First-principles data

Q: What does PBEsol, quasi-harmonic to first order, at constant pressure, with the electrons' part, if any give for LiAgTe (P4/nmm)?
A: The PBEsol specific heat at constant pressure at 300 K is 76.2 J/(mol K).

Task: estimate the PBEsol, quasi-harmonic to first order, at constant pressure, with the electrons' part, if any result for NaPd3H (Pm-3m).
Answer: PBEsol specific heat at constant pressure at 300 K 121.5 J/(mol K)